## Cs2Fe3SnF12 in R-3m, no. 166
PBE+U results
cell volume (hexagonal axes): 976.3 Å³
number of formula units Z: 3

## CdSnTeO6 in P312, no. 149
HSE06 results
cell volume (Z = 1): 116.6 Å³

## RbMg2InCl6 in P6_3/mmc, no. 194
HSE06+D3 results
cell volume (Z = 2): 497.2 Å³

## Mn2PtS3Cl2 in P-3m1, no. 164
r²SCAN+rVV10 results
cell volume (8 atoms): 159.1 Å³

## InGa3Al2N6 in P3m1
PET-MAD-S 1.6 (machine-learned potential) results
cell volume: 140.7 Å³
number of formula units Z: 1

## Ti3Mo3Ge2 in R32
r²SCAN+rVV10 results
cell volume (hexagonal axes): 364.3 Å³
number of atoms in the cell: 24

## Hf5Zn in P4/mmm, no. 123
PBEsol results
cell volume (Z = 1): 121.6 Å³

## MgCO3 in Pnma, no. 62
PBE results
cell volume (Z = 4): 198.6 Å³